| Compound | Symmetry | Theory | Result |
|---|---|---|---|
| Mg₂IrAl₃ | No. 194 | PET-OMat-S (machine-learned potential) | unit-cell volume 203.0 Å³; number of atoms in the cell 12 |
| Fr2K2Br3Cl | Pm | DFT (r2SCAN) | unit-cell volume 336.4 Å³; number of atoms in the cell 8 |
| Sr₇LaGe₂V₆O₂₄ | No. 166 | DFT-PBEsol | unit-cell volume (hexagonal axes) 1339 Å³; number of formula units Z 3; volume per atom 11.16 Å³ |
| GaB₃N₂P₂ | No. 38 | DFT-PBEsol | unit-cell volume 165.3 Å³; number of formula units Z 2 |
| RhIrO₄ | No. 65 | DFT (r2SCAN) | unit-cell volume (12 atoms) 127.1 Å³ |
| NiAgCu₂ | No. 123 | DFT (LDA) | unit-cell volume (Z = 1) 47.80 Å³ |
| delafossite CuCrO₂ | - | BLYP | unit-cell volume (hexagonal axes, Z = 3) 138.0 Å³ |
| Nb6IrSi | C2 | DFT (r2SCAN) | unit-cell volume 557.1 Å³; number of formula units Z 4 |